r2SCAN run on FeCaN (P4/mmm) (remark: metallic, and in good metals electrons carry most of the heat) finished: Debye mean of the sound speeds = 4.16 km/s, highest sound speed in any direction = 10.79 km/s, lowest sound speed in any direction = 3.14 km/s, acoustic impedance of a polycrystal = 26.2 MRayl, least lattice thermal conductivity at 300 K by Cahill's model = 1.09 W/(m K)